Simulation summary

1. monoclinic zirconia [P21/c], Ti(Zr)–Ca(Zr) complex: DFT-HSE06 (remark: the host may rearrange around Ca_Zr–Ti_Zr(+1); a lower state of Ca_Zr–Ti_Zr(+1) may be missing; shallow levels aren't counted) most positive stable charge state 1 e
2. θ-alumina [C2/m], N(O)–Hf(Al) complex: DFT-HSE06 (remark: the host may rearrange around Hf_Al–N_O(+3); shallow levels aren't counted) most positive stable charge state 3 e
3. cubic yttrium oxide, Si(Y)–Hf(Y) complex: DFT-HSE06 (remark: shallow levels aren't counted) most positive stable charge state 3 e, most negative stable charge state -2 e
4. monoclinic HfO2 [P21/c], Ba on Hf's site next to W on Hf's site: DFT-HSE06 (remark: the host may rearrange around Ba_Hf–W_Hf(+3); shallow levels aren't counted) most positive stable charge state 3 e